Calculated properties

| formula | symmetry | case | functional | remark | result |
|---|---|---|---|---|---|
| GeTe | R-3m | - | PET-MAD-S 1.6 (machine-learned potential) | doubtful: it includes the strain energy of another functional's geometry | energy relative to the R3m phase -10.43 meV atom⁻¹ |
| Ag4TiTe3S | Cm | - | PET-OMat-S (machine-learned potential) | - | ΔE_f -0.33 eV per atom |
| MoₓW₁₋ₓTe₂ (x = 0.25)/HfSe₂ bilayer | - | - | r2SCAN+rVV10 with HSE06 band edges | unreliable, as it has next to no gap; this method failed a lab check: barrier for holes | hole barrier from the bottom layer into the top layer -0.965 eV |
| tetragonal SrFeSi₄O₁₀ | P4/ncc, No. 130 | - | r2SCAN+U | - | density-of-states mass of conduction electrons 0.34 m0; effective DOS N_c (T = 300 K) 4.9e+18 per cm³; energy offset of the next same-spin conduction band 0.34 eV; separation between the spin-up and spin-down conduction band minima 0.27 eV; effective hole mass for density of states calculations 15 m0; effective density of states at the valence band edge at 300 K 1.5e+21 per cm³ |
| monoclinic ordered Nb₀.₄Ta₀.₆ | C2/m, No. 12 | with the lattice vectors of Nb₂Mo₃ | PBEsol | - | lowest optical phonon frequency at Γ (imaginary shown as negative) 88.83 1/cm |
| MgAlCrS4 | Imma | at 600 K | r2SCAN | - | median free path ℓ of the phonons that carry heat 41 nm; median phonon group velocity (heat-carrying modes) 3.7 km s⁻¹; median relaxation time τ of the heat carriers 10 ps |
| Be2Si2P3As | C2 | Te substituting for As, 1 in 6 | AM05 | doubtful: it includes the strain energy of another functional's geometry | substitution energy 1.27 eV |
| cubic HfRuRhIn | F4̄3m, No. 216 | - | HSE06 | - | calculated fundamental gap including spin–orbit effects 0.00 eV |
| hexagonal Rh₆Sn₅B₂ | P6̄2m, No. 189 | - | HSE06 + spin-orbit coupling | - | S_undoped(300 K) with DOS scattering -1 μV K⁻¹; S_undoped(600 K) with DOS scattering -1 μV K⁻¹; S_undoped(900 K) with DOS scattering 1 μV K⁻¹ |
| rhombohedral ScZrPd₂Sn₂ | R3m, No. 160 | - | r2SCAN | - | shear modulus G 44.8 GPa; elastic modulus (E) 119 GPa; Poisson ratio (ν) 0.33; crystal density 7.54 g cm⁻³; bulk modulus under hydrostatic loading 115 GPa; universal anisotropy index A^U 0.02 |
| tetragonal V₂Ru | I4/mmm, No. 139 | - | PBEsol | - | C13 159.5 GPa; C33 447.5 GPa; C44 107.8 GPa; Poisson's ratio (Voigt–Reuss–Hill average) 0.304; longitudinal sound velocity v_l (polycrystalline) 6.889 km s⁻¹; S-wave velocity of the polycrystalline material 3.654 km s⁻¹ |
| monoclinic ordered Cs₃AgBr₁.₅Cl₀.₅ | C2/m, No. 12 | - | r2SCAN+rVV10 shifted to the HSE06 gap | - | calculated offset of the absorption onset above the band gap 0.23 eV; photon energy hν at the 10 per micron onset of direct absorption 2.64 eV; α_direct at λ = 589 nm 0.00 per μm; maximum theoretical PV efficiency for a 0.5-micrometer-thick absorber (direct absorption only) 9.5 % |
| trigonal Zr₈Sn₄CN₃ | P3̄m1, No. 164 | - | r2SCAN | - | DOS(E_F) 0.38 per eV per atom |
| rhombohedral LuCuO₃ | R3c, No. 161 | - | r2SCAN+U | - | atomic volume 10.8 Å^3/atom |
| Hf4CrC2N3 | I4mm | - | PBEsol | not the ground state | ΔE_f -1.25 eV per atom |
| rhombohedral GeSb₂Te₄ (GST-124) | R3m, No. 160 | - | r2SCAN+rVV10 | - | average on-site IFC (Ge) 66 N/m; average on-site IFC (Sb) 70 N/m; average on-site IFC (Te) 69 N/m |